First-principles data

## BiSnPt5 [I4/mmm]
r²SCAN results
cell volume (Z = 4): 494.2 Å³
volume per atom: 17.65 Å³

## Ga3Ho2Si [P6/mmm]
r²SCAN results
cell volume: 236.8 Å³
number of formula units Z: 2
volume per atom: 19.73 Å³